Simulation summary

1. Na2RhO3 (space group C2/m): DFT (r2SCAN) volume of the unit cell 265.2 Å³, number of formula units Z 4, volume per atom 11.05 Å³
2. Co3Fe3Hf4Mn2 (space group R-3m): DFT (PBEsol) cell volume (hexagonal axes, 36 atoms) 481.8 Å³
3. Rb4PtPdF12 (space group R-3m): DFT (PBE) unit cell volume (hexagonal axes) 1022 Å³, number of formula units Z 3
4. Sr4BiP2 (space group I-42d): r²SCAN+rVV10 cell volume V 865.2 Å³, number of atoms in the cell 28, volume per atom 30.90 Å³
5. B2FeNi (space group Pmc21): DFT (r2SCAN) unit cell volume 64.08 Å³, number of formula units Z 2
6. PdCrO2 (space group R-3m): AM05 unit cell volume (hexagonal axes) 129.0 Å³, number of formula units Z 3
7. BiN48Sc15W16 (space group R3): r²SCANh cell volume (hexagonal axes, Z = 3) 2782 Å³, volume per atom 11.59 Å³
8. RhPt2Zn (space group I4/mmm): DFT (PBEsol) unit-cell volume 113.7 Å³, number of formula units Z 2, volume per atom 14.21 Å³
9. Cu2GeLa2Mg2Si3 (space group C2): DFT (PBEsol) conventional cell volume 375.7 Å³, number of atoms in the cell 20
10. GaAlNSb (space group Cc): hybrid DFT (HSE06) volume of the unit cell (Z = 4) 285.0 Å³
11. B20 CoSi (space group P213): PET-OMat-S (machine-learned potential) unit-cell volume (8 atoms) 86.88 Å³
12. BaAu2Ga (space group R-3m): DFT (PBEsol) volume of the conventional unit cell (hexagonal axes, 12 atoms) 298.7 Å³
13. rock-salt SrS (space group Fm-3m): DFT (PBEsol) volume of the unit cell 213.5 Å³, number of atoms in the cell 8
14. SnGe4Si (space group P3m1): PET-OMAD-S (machine-learned potential) cell volume V 144.5 Å³, number of formula units Z 1, volume per atom 24.09 Å³
15. C7H3BrFNO3 (space group P21): r²SCAN+rVV10 unit cell volume (Z = 2) 379.2 Å³
16. AlIn5N6 (space group P31m): DFT (r2SCAN) unit cell volume 175.0 Å³, number of formula units Z 1
17. InScAl4N6 (space group Cm): MACE-MPA-0 (machine-learned potential) volume of the unit cell 289.7 Å³, number of formula units Z 2
18. BeHgGe2As4 (space group I-4): r²SCAN+rVV10 unit cell volume (16 atoms) 354.7 Å³
19. InGa4AlP6 (space group P3m1): DFT (r2SCAN) volume of the conventional unit cell 254.2 Å³, number of atoms in the cell 12
20. Ru7Ti2 (space group Fmmm): SevenNet-l3i5 (machine-learned potential) unit cell volume (Z = 4) 538.9 Å³, volume per atom 14.97 Å³
21. AsCdPSn (space group R3m): PET-MAD-S 1.6 (machine-learned potential) cell volume (hexagonal axes) 326.1 Å³, number of formula units Z 3, volume per atom 27.17 Å³
22. Sr7Cu16NbO24 (space group P1): r²SCAN+U cell volume (Z = 1) 635.5 Å³
23. Co2HfSi2 (space group I4/mmm): DFT (PBEsol) cell volume V (10 atoms) 129.6 Å³
24. HfPt2S8Zr (space group C2/m): HSE06+D3(BJ) volume of the unit cell 464.2 Å³, number of formula units Z 2
25. Th3Hf(CN2)2N4 (space group C2): DFT (r2SCAN) unit-cell volume 389.8 Å³, number of atoms in the cell 28
26. hafnium diselenide (space group Fm-3m): PBE+D3(BJ) unit cell volume 274.0 Å³, number of formula units Z 4
27. C3N3RbRu (space group Fm-3m): r²SCAN+rVV10 cell volume V (Z = 8) 1108 Å³, volume per atom 17.31 Å³
28. AuCuIn2Sn4 (space group P3m1): PET-MAD-S 1.6 (machine-learned potential) unit cell volume (Z = 1) 196.9 Å³
29. Co2O6SrY (space group Cm): DFT (r2SCAN) unit-cell volume (20 atoms) 216.8 Å³, volume per atom 10.84 Å³
30. ClF4NO2 (space group C2/m): r²SCAN+D4 cell volume V (16 atoms) 218.9 Å³
31. Ni4SbSn3 (space group Pmm2): SevenNet-l3i5 (machine-learned potential) unit cell volume (8 atoms) 139.4 Å³
32. CCd3Ga (space group Pm-3m): DFT (LDA) volume of the conventional unit cell 92.42 Å³, number of atoms in the cell 5